Simulation summary

Formula, Symmetry, Method, Result
Cu3Al3N2F6, P-4m2, PET-MAD-S 1.6 (machine-learned potential), cell volume (14 atoms) 144.2 Å³; volume per atom 10.30 Å³
Hf4Ta2O13, C2, HSE06 hybrid DFT, cell volume 805.6 Å³; number of formula units Z 4; volume per atom 10.60 Å³
AlSn3Sb3, P-3m1, r2SCAN+rVV10, cell volume 841.7 Å³; number of atoms in the cell 28
MgNi3C, Pm-3m, optB88-vdW, cell volume (Z = 1) 55.55 Å³
ordered Si0.5Ge0.5C, P-4m2, PET-OMat-S (machine-learned potential), cell volume (8 atoms) 90.41 Å³
Sc3GaN, Pm-3m, SCAN, cell volume 83.29 Å³; number of formula units Z 1
MgScAlHfN4, P2/m, HSE06 hybrid DFT, cell volume (Z = 1) 82.82 Å³
In2TeS, Fmmm, PET-MAD-S 1.6 (machine-learned potential), cell volume 958.2 Å³; number of atoms in the cell 32